Bi14WO24 (space group P1) by r²SCAN -> conventional cell volume (39 atoms) 666.9 Å³, volume per atom 17.10 Å³
Ge3Si (space group P2/m) by GFN1-xTB (tight binding) -> unit cell volume (8 atoms) 189.7 Å³